Q: What does r²SCAN give for AgBiZnO₄ [Imma]?
A: The interband ε2 at 0.5 eV is 5.0, the interband ε2 at 0.75 eV is 4.4, the interband ε2 at 1 eV is 4.2, the interband ε2 at 1.25 eV is 3.9, the interband ε2 at 1.5 eV is 3.4 and the interband ε2 at 2 eV is 3.3.

Q: What does r²SCAN give for Pd₇As₂Te [I4/mmm]?
A: The interband ε2 at 3 eV is 12 and the interband ε2 at 5 eV is 6.0.

Task: estimate the r2SCAN+rVV10 result for CoPt₂Te₆ [C2/m].
Answer: interband ε2 at 0.5 eV 21, interband ε2 at 0.75 eV 14, interband ε2 at 1 eV 18, interband ε2 at 1.25 eV 20, interband ε2 at 1.5 eV 16 and interband ε2 at 2 eV 19

Task: estimate the r²SCAN result for Ti₂Nb₄Mo₃ [P-3m1].
Answer: interband ε2 at 0.5 eV 192, interband ε2 at 0.75 eV 76, interband ε2 at 1 eV 33, interband ε2 at 1.25 eV 22, interband ε2 at 1.5 eV 21 and interband ε2 at 2 eV 24